Simulation summary

formula	symmetry	case	theory	isomer shift against CaSnO3 or SnO2 (Sn) [mm/s]	quadrupole splitting (Sn) [mm/s]	field gradient Vzz (Sn) [×10²¹ V/m²]	field gradient's asymmetry (Sn)
Au6Ba2SnZn	C2/m, No. 12	Mössbauer hyperfine parameters of 119Sn	DFT-r2SCAN	1.71	0.61	-6.68	0.78
Bi6Ca5Sn2	Pbam, No. 55	Mössbauer hyperfine parameters of 119Sn	r2SCAN+rVV10	2.09	0.14	-1.64	0.43